Q: What does r²SCAN give for tetragonal intermetallic La2TiPd9 (P4/mmm, no. 123)?
A: The unscreened Drude plasma energy is 3.59 eV, the ħω of the lowest plasmon is 10.01 eV, the solar-weighted absorptance of an optically thick sample is 49 %, the fraction of daylight transmitted by a 10-nm-thick film is 19 %, the width of the photon-energy range with hyperbolic dispersion is 0.00 eV and the average interband ε₂ between 800 and 2500 nm is 15.

Task: estimate the r²SCAN result for hexagonal intermetallic Hf3Pd2CuAl3 (P-62m, no. 189).
Answer: unscreened Drude plasma energy 2.96 eV, smallest eigenvalue of the unscreened plasma frequency tensor 1.99 eV, ħω of the lowest plasmon 15.98 eV, solar-weighted absorptance of an optically thick sample 41 %, fraction of daylight transmitted by a 10-nm-thick film 19 % and width of the photon-energy range with hyperbolic dispersion 0.00 eV

Task: estimate the r²SCAN result for orthorhombic intermetallic AgZn6Ga2 (Immm, no. 71).
Answer: unscreened Drude plasma energy 6.57 eV, smallest eigenvalue of the unscreened plasma frequency tensor 5.93 eV, ħω of the lowest plasmon 12.86 eV, LSPR quality factor −ε′/ε″ (λ = 633 nm) 0.32, solar-weighted absorptance of an optically thick sample 27 % and fraction of daylight transmitted by a 10-nm-thick film 10 %

Task: estimate the r²SCAN result for tetragonal IrLa2O2P2Ru (P-4m2, no. 115).
Answer: unscreened Drude plasma energy 2.79 eV, smallest eigenvalue of the unscreened plasma frequency tensor 0.28 eV, ħω of the lowest plasmon 0.85 eV, energy width of the transparent range above the plasmon 0.16 eV, solar-weighted absorptance of an optically thick sample 63 % and fraction of daylight transmitted by a 10-nm-thick film 34 %

Q: What does r²SCAN give for tetragonal intermetallic La5Sc2Mg (I4mm, no. 107)?
A: The unscreened Drude plasma energy is 2.49 eV, the ħω of the lowest plasmon is 10.62 eV, the LSPR quality factor −ε′/ε″ (λ = 633 nm) is 0.69, the solar-weighted absorptance of an optically thick sample is 29 %, the fraction of daylight transmitted by a 10-nm-thick film is 21 % and the width of the photon-energy range with hyperbolic dispersion is 0.00 eV.

Task: estimate the r²SCAN result for tetragonal strontium magnesium silicide SrMg2Si2 (I4/mmm, no. 139).
Answer: unscreened Drude plasma energy 2.62 eV, smallest eigenvalue of the unscreened plasma frequency tensor 2.54 eV, ħω of the lowest plasmon 13.08 eV, solar-weighted absorptance of an optically thick sample 56 %, fraction of daylight transmitted by a 10-nm-thick film 23 % and width of the photon-energy range with hyperbolic dispersion 0.00 eV

Task: estimate the r²SCAN result for orthorhombic intermetallic Ti2Nb3Al3 (Pmmm, no. 47).
Answer: unscreened Drude plasma energy 3.33 eV, smallest eigenvalue of the unscreened plasma frequency tensor 3.01 eV, ħω of the lowest plasmon 18.15 eV, LSPR quality factor −ε′/ε″ (λ = 633 nm) 0.15, solar-weighted absorptance of an optically thick sample 38 % and fraction of daylight transmitted by a 10-nm-thick film 22 %

Q: What does r²SCAN give for monoclinic strontium nickel carbide Sr3NiC4 (C2/m, no. 12)?
A: The unscreened Drude plasma energy is 2.60 eV, the smallest eigenvalue of the unscreened plasma frequency tensor is 1.87 eV, the ħω of the lowest plasmon is 11.42 eV, the solar-weighted absorptance of an optically thick sample is 65 %, the fraction of daylight transmitted by a 10-nm-thick film is 54 % and the width of the photon-energy range with hyperbolic dispersion is 0.00 eV.

Q: What does r²SCAN give for monoclinic intermetallic Ba2PdAu (P21/m, no. 11)?
A: The unscreened Drude plasma energy is 3.69 eV, the smallest eigenvalue of the unscreened plasma frequency tensor is 3.16 eV, the ħω of the lowest plasmon is 7.86 eV, the solar-weighted absorptance of an optically thick sample is 54 %, the fraction of daylight transmitted by a 10-nm-thick film is 39 % and the width of the photon-energy range with hyperbolic dispersion is 0.00 eV.

Task: estimate the r²SCAN result for monoclinic intermetallic Pd3Pt2Cu4 (C2/m, no. 12).
Answer: unscreened Drude plasma energy 4.80 eV, smallest eigenvalue of the unscreened plasma frequency tensor 4.26 eV, LSPR quality factor −ε′/ε″ (λ = 633 nm) 0.58, solar-weighted absorptance of an optically thick sample 31 %, fraction of daylight transmitted by a 10-nm-thick film 23 % and width of the photon-energy range with hyperbolic dispersion 0.00 eV

Q: What does r2SCAN+rVV10 give for monoclinic strontium calcium nitride SrCaN (C2/m, no. 12)?
A: The unscreened Drude plasma energy is 2.67 eV, the smallest eigenvalue of the unscreened plasma frequency tensor is 0.91 eV, the ħω of the lowest plasmon is 1.38 eV, the interband absorption edge is 1.72 eV, the energy width of the transparent range above the plasmon is 0.34 eV and the solar-weighted absorptance of an optically thick sample is 69 %.

Q: What does r2SCAN+rVV10 give for CaInBi2 (P4/mmm)?
A: The unscreened Drude plasma energy is 6.73 eV, the smallest eigenvalue of the unscreened plasma frequency tensor is 5.02 eV, the ħω of the lowest plasmon is 11.87 eV, the LSPR quality factor −ε′/ε″ (λ = 633 nm) is 1.2, the solar-weighted absorptance of an optically thick sample is 23 % and the fraction of daylight transmitted by a 10-nm-thick film is 27 %.

Q: What does r²SCAN give for HoAl (Pbcm)?
A: The unscreened Drude plasma energy is 2.35 eV, the smallest eigenvalue of the unscreened plasma frequency tensor is 1.66 eV, the ħω of the lowest plasmon is 14.06 eV, the LSPR quality factor −ε′/ε″ (λ = 633 nm) is 0.17, the solar-weighted absorptance of an optically thick sample is 42 % and the fraction of daylight transmitted by a 10-nm-thick film is 25 %.

Task: estimate the r²SCAN result for orthorhombic yttrium zinc germanide Y3Zn9Ge2 (Immm, no. 71).
Answer: unscreened Drude plasma energy 3.90 eV, smallest eigenvalue of the unscreened plasma frequency tensor 3.34 eV, ħω of the lowest plasmon 13.89 eV, LSPR quality factor −ε′/ε″ (λ = 633 nm) 0.04, solar-weighted absorptance of an optically thick sample 38 % and fraction of daylight transmitted by a 10-nm-thick film 18 %

Q: What does r²SCAN give for Ba2Pd4Sn3As (P-4m2)?
A: The unscreened Drude plasma energy is 3.78 eV, the smallest eigenvalue of the unscreened plasma frequency tensor is 2.27 eV, the ħω of the lowest plasmon is 11.26 eV, the LSPR quality factor −ε′/ε″ (λ = 633 nm) is 0.83, the solar-weighted absorptance of an optically thick sample is 39 % and the fraction of daylight transmitted by a 10-nm-thick film is 46 %.

Task: estimate the r²SCAN result for hexagonal platinum aluminum silicide PtAl6Si2 (P-62m, no. 189).
Answer: unscreened Drude plasma energy 5.51 eV, smallest eigenvalue of the unscreened plasma frequency tensor 4.42 eV, ħω of the lowest plasmon 17.77 eV, solar-weighted absorptance of an optically thick sample 33 %, fraction of daylight transmitted by a 10-nm-thick film 7 % and width of the photon-energy range with hyperbolic dispersion 0.00 eV